C12H11N5O6S in P-1
functional: r2SCAN+rVV10
hull distance: 326 meV/atom
cohesive energy of the solid: 4.89 eV/atom
ρ: 1.75 g/cm³

rhombohedral Na₃Ag₃ZnCl₈ in R-3m
functional: r²SCAN
hull distance: 25 meV/atom
cohesive energy of the solid: 2.94 eV/atom
ρ: 3.62 g/cm³

rhombohedral RbIn₂PuI₆ in R3
functional: r2SCAN+U
hull distance: 34 meV/atom
ρ: 4.44 g/cm³

SrC2O2N2 in R3c
functional: r²SCAN
hull distance: 0.0 meV/atom
cohesive energy of the solid: 5.98 eV/atom
ρ: 3.32 g/cm³

orthorhombic Li₂CeMnS₄ in Imma
functional: r²SCAN
hull distance: 37 meV/atom
cohesive energy of the solid: 4.37 eV/atom
ρ: 3.63 g/cm³

CoSbS in P213
functional: r²SCAN
hull distance: 21 meV/atom
cohesive energy of the solid: 3.76 eV/atom
ρ: 7.12 g/cm³
formation energy with SOC: -0.348 eV/atom
lab value: density 7.08 g/cm³ (ullmannite type, high-pressure modification, 298 K, X-ray density)

NiHf8Te6 in Pmmn
functional: r²SCAN
hull distance: 11 meV/atom
cohesive energy of the solid: 5.33 eV/atom
ρ: 10.01 g/cm³
formation energy with SOC: -0.716 eV/atom

Na2BiSbS4 in P2/m
functional: r²SCAN
hull distance: 34 meV/atom
cohesive energy of the solid: 3.16 eV/atom
ρ: 4.49 g/cm³
formation energy with SOC: -0.760 eV/atom